- FeNi (Pmma): r2SCAN calculated band gap Eg 0.00 eV
- PtHgCl₆ (C2/m), +3% uniaxial strain along [001]: vdW-DF calculated band gap Eg 0.94 eV
- zinc-blende GaAs (F-43m): r²SCANh calculated band gap Eg 1.40 eV; vs measured: band gap = 1.43 eV (zincblende)
- Fr3Fe2Cl8 (C2/m): HSE06 calculated band gap Eg 0.00 eV
- MoV₃ (C2/m): HSE06 calculated band gap Eg 0.00 eV
- Ga₂ScYN₄ (P4/mmm), on the lattice of YScIn2N4: r2SCAN calculated band gap Eg 0.00 eV
- InLaBa₂S₅ (Cmc2₁): HSE06 calculated band gap Eg 2.54 eV
- Sn₂IrCa (Cmcm): HSE06 calculated band gap Eg 0.00 eV